When the (132) surface of Rh4SnSb [Cmcm] is calculated with r²SCAN (remark: on (132), next to Rh), the dissociation barrier of adsorbed H2O (r2SCAN) is 0.86 eV, the r2SCAN activation energy for H2O dissociation from the gas phase is 0.33 eV, the final-state energy for H2O dissociation onto adjacent sites (r2SCAN) is -0.20 eV and the r2SCAN TS energy for H2O dissociation relative to the gas-phase molecule and clean surface is 0.329 eV.

We ran r²SCAN on the (011) surface plane of monoclinic NiPtGe2 [P21/m, #11] (remark: on (011), O next to Ge, H to Pt) and found that its dissociation barrier of adsorbed H2O (r2SCAN) is 0.56 eV, its r2SCAN activation energy for H2O dissociation from the gas phase is 0.30 eV and its r2SCAN TS energy for H2O dissociation relative to the gas-phase molecule and clean surface is 0.296 eV.